Calculated properties

## Cu1 Fe1 Pd1 (No. 12)
r2SCAN results
states at the Fermi level: 0.47 per eV per atom

## CaLaMg4Ir2 (Amm2), 193Ir Mössbauer spectrum
r2SCAN results
mean isomer shift against Ir metal: 1.73 mm/s

## Co1 Ni5 S8 (No. 216), +0.8% uniaxial deformation along [110]
PET-MAD-S 1.6 (machine-learned potential) results
volume: 14.6 Å³/atom

## TaRu2 (Pnma), (210) surface
r2SCAN results
work function: 4.60 eV

## a-Se₀.₅Ge₀.₃₉S₀.₁₁
r²SCAN with HSE06's shift results
remark: a learned potential made the glass; this method failed a lab check: Tauc gap, between like materials
calculated Tauc gap: 1.504 eV

## Ga4In2PSb5 (P3m1), +2.4% biaxial strain in the (11-20) plane, other dimensions held
r2SCAN results
lowest optical phonon at the zone centre (negative if imaginary): 27.87 cm⁻¹

## Ca1 O4 Ta2 (No. 57), temperature: 300
Boltzmann equation in the hybrid HSE06 results
mean lattice thermal conductivity at 300 K by the Boltzmann equation in HSE06: 35.21 W/(m K)
lattice thermal conductivity in its worst direction at 300 K by the Boltzmann equation in HSE06: 10.70 W/(m K)
ratio of the best direction's lattice thermal conductivity to the worst's at 300 K by the Boltzmann equation in HSE06: 4.48
mean width of the phonons, as a share of their frequency, at 300 K by the Boltzmann equation in HSE06: 0.53 %
share of the lattice thermal conductivity that is tunnelling between modes at 300 K by the Boltzmann equation in HSE06: 0.82 %

## tantalum nitride (10-11) (P-62m) on top of cubic lithium telluride (111)
r²SCAN+rVV10 with HSE06 band edges results
remark: this method failed a lab check: a barrier's change between two metals on one substrate
electron barrier: 1.09 eV
hole barrier: 1.83 eV